Computed values

We ran PET-OMAD-S (machine-learned potential) on double perovskite Sr₂ZnMoO₆ (space group I4/m, #87) and found that its unit cell volume is 245.4 Å³, its number of formula units Z is 2 and its volume per atom is 12.27 Å³.